First-principles data

Q: What does r²SCAN give for Cr3Ni in #223?
A: The unscreened plasma energy of free electrons is 2.23 eV, the lowest plasmon is 11.14 eV, the sunlight absorbed by an opaque piece is 41 %, the daylight through a 10 nm film is 14 % and the mean interband ε2 from 800 to 2500 nm is 44.

Task: estimate the r²SCAN result for LaPt2Ga in #194.
Answer: unscreened plasma energy of free electrons 4.96 eV, least unscreened plasma energy over polarisations 4.26 eV, lowest plasmon 12.29 eV, plasmonic quality −ε1/ε2 at 633 nm 0.30, sunlight absorbed by an opaque piece 40 % and daylight through a 10 nm film 39 %

Q: What does r2SCAN+rVV10 give for BaLa2Te3 in Immm?
A: The unscreened plasma energy of free electrons is 3.84 eV, the least unscreened plasma energy over polarisations is 3.42 eV, the lowest plasmon is 11.33 eV, the sunlight absorbed by an opaque piece is 63 %, the daylight through a 10 nm film is 84 % and the width of hyperbolic range is 0.00 eV.

Q: What does r²SCAN give for Ca3Pd4Bi2 in #12?
A: The unscreened plasma energy of free electrons is 2.96 eV, the least unscreened plasma energy over polarisations is 0.79 eV, the lowest plasmon is 10.71 eV, the plasmonic quality −ε1/ε2 at 633 nm is 0.10, the sunlight absorbed by an opaque piece is 47 % and the daylight through a 10 nm film is 33 %.

Q: What does r²SCAN give for Cu3SeS in #186?
A: The unscreened plasma energy of free electrons is 3.38 eV, the least unscreened plasma energy over polarisations is 3.10 eV, the lowest plasmon is 1.71 eV, the width of clear window above plasmon is 0.29 eV, the sunlight absorbed by an opaque piece is 58 % and the daylight through a 10 nm film is 73 %.

Q: What does r²SCAN give for NbNiRuZn in F-43m?
A: The unscreened plasma energy of free electrons is 3.71 eV, the lowest plasmon is 15.64 eV, the sunlight absorbed by an opaque piece is 44 %, the daylight through a 10 nm film is 15 % and the mean interband ε2 from 800 to 2500 nm is 24.

Task: estimate the r²SCAN result for Y2Au7Al12 in P-3.
Answer: unscreened plasma energy of free electrons 4.05 eV, least unscreened plasma energy over polarisations 3.45 eV, lowest plasmon 14.86 eV, plasmonic quality −ε1/ε2 at 633 nm 0.17, sunlight absorbed by an opaque piece 37 % and daylight through a 10 nm film 19 %

Q: What does r²SCAN give for CrCoH in #51?
A: The unscreened plasma energy of free electrons is 2.70 eV, the lowest plasmon is 16.80 eV, the sunlight absorbed by an opaque piece is 40 %, the daylight through a 10 nm film is 12 % and the mean interband ε2 from 800 to 2500 nm is 36.

Q: What does r²SCAN give for LaAgSn in #187?
A: The unscreened plasma energy of free electrons is 3.25 eV, the least unscreened plasma energy over polarisations is 2.50 eV, the lowest plasmon is 7.45 eV, the sunlight absorbed by an opaque piece is 49 %, the daylight through a 10 nm film is 29 % and the width of hyperbolic range is 0.49 eV.

Q: What does r²SCAN give for Ce2Rh3Be in #166?
A: The unscreened plasma energy of free electrons is 2.98 eV, the least unscreened plasma energy over polarisations is 2.60 eV, the lowest plasmon is 13.81 eV, the sunlight absorbed by an opaque piece is 40 %, the daylight through a 10 nm film is 14 % and the width of hyperbolic range is 0.00 eV.

Task: estimate the r2SCAN+rVV10 result for AmScSb in #129.
Answer: unscreened plasma energy of free electrons 2.06 eV, least unscreened plasma energy over polarisations 1.72 eV, lowest plasmon 13.87 eV, sunlight absorbed by an opaque piece 63 %, daylight through a 10 nm film 47 % and width of hyperbolic range 0.00 eV

Q: What does r²SCAN give for Y3Rh2IrZn3 in #189?
A: The unscreened plasma energy of free electrons is 3.69 eV, the least unscreened plasma energy over polarisations is 3.56 eV, the lowest plasmon is 13.83 eV, the plasmonic quality −ε1/ε2 at 633 nm is 0.08, the sunlight absorbed by an opaque piece is 39 % and the daylight through a 10 nm film is 21 %.

Task: estimate the r²SCAN result for CoIrCuSi in #216.
Answer: unscreened plasma energy of free electrons 4.94 eV, lowest plasmon 20.55 eV, plasmonic quality −ε1/ε2 at 633 nm 0.38, sunlight absorbed by an opaque piece 38 %, daylight through a 10 nm film 30 % and mean interband ε2 from 800 to 2500 nm 44

Task: estimate the r²SCAN result for MgZr5Rh6 in Immm.
Answer: unscreened plasma energy of free electrons 3.98 eV, least unscreened plasma energy over polarisations 3.21 eV, lowest plasmon 12.40 eV, sunlight absorbed by an opaque piece 43 %, daylight through a 10 nm film 37 % and width of hyperbolic range 0.00 eV

Task: estimate the r²SCAN result for La2MgSi2 in P4/mbm.
Answer: unscreened plasma energy of free electrons 2.41 eV, least unscreened plasma energy over polarisations 2.30 eV, lowest plasmon 13.30 eV, sunlight absorbed by an opaque piece 52 %, daylight through a 10 nm film 20 % and width of hyperbolic range 0.00 eV

Q: What does r²SCAN give for Co2MnSi in P4/mmm?
A: The unscreened plasma energy of free electrons is 3.90 eV, the least unscreened plasma energy over polarisations is 3.82 eV, the lowest plasmon is 19.58 eV, the sunlight absorbed by an opaque piece is 50 %, the daylight through a 10 nm film is 24 % and the width of hyperbolic range is 0.00 eV.

Q: What does r2SCAN+rVV10 give for Cs2Hg2SnCl4 in #139?
A: The unscreened plasma energy of free electrons is 1.75 eV, the least unscreened plasma energy over polarisations is 0.43 eV, the lowest plasmon is 2.33 eV, the width of clear window above plasmon is 0.12 eV, the sunlight absorbed by an opaque piece is 64 % and the daylight through a 10 nm film is 95 %.

Q: What does r²SCAN give for LaRuSiN in P4/nmm?
A: The unscreened plasma energy of free electrons is 2.48 eV, the least unscreened plasma energy over polarisations is 2.40 eV, the lowest plasmon is 14.75 eV, the sunlight absorbed by an opaque piece is 56 %, the daylight through a 10 nm film is 38 % and the width of hyperbolic range is 0.00 eV.

Q: What does r²SCAN give for TbPtGa in #62?
A: The unscreened plasma energy of free electrons is 4.08 eV, the least unscreened plasma energy over polarisations is 3.34 eV, the lowest plasmon is 14.44 eV, the plasmonic quality −ε1/ε2 at 633 nm is 0.21, the sunlight absorbed by an opaque piece is 41 % and the daylight through a 10 nm film is 36 %.

Task: estimate the r²SCAN result for ZrPdAuAl in #186.
Answer: unscreened plasma energy of free electrons 3.20 eV, least unscreened plasma energy over polarisations 2.44 eV, lowest plasmon 13.80 eV, sunlight absorbed by an opaque piece 51 %, daylight through a 10 nm film 23 % and width of hyperbolic range 0.00 eV

Task: estimate the r²SCAN result for Sr3Pt2Au in #65.
Answer: unscreened plasma energy of free electrons 4.49 eV, least unscreened plasma energy over polarisations 4.25 eV, lowest plasmon 10.16 eV, plasmonic quality −ε1/ε2 at 633 nm 0.08, sunlight absorbed by an opaque piece 47 % and daylight through a 10 nm film 29 %

Task: estimate the r²SCAN result for SrPtZn in P4/nmm.
Answer: unscreened plasma energy of free electrons 3.34 eV, least unscreened plasma energy over polarisations 1.89 eV, lowest plasmon 6.51 eV, plasmonic quality −ε1/ε2 at 633 nm 0.18, sunlight absorbed by an opaque piece 44 % and daylight through a 10 nm film 30 %

Q: What does r²SCAN give for LaY2ZrN4 in #10?
A: The unscreened plasma energy of free electrons is 4.51 eV, the least unscreened plasma energy over polarisations is 4.33 eV, the lowest plasmon is 1.60 eV, the interband onset is 0.83 eV, the width of clear window above plasmon is 0.44 eV and the sunlight absorbed by an opaque piece is 57 %.

Q: What does r²SCAN give for CaIn4Sn in #63?
A: The unscreened plasma energy of free electrons is 5.91 eV, the least unscreened plasma energy over polarisations is 5.30 eV, the lowest plasmon is 11.86 eV, the plasmonic quality −ε1/ε2 at 633 nm is 1.5, the sunlight absorbed by an opaque piece is 17 % and the daylight through a 10 nm film is 18 %.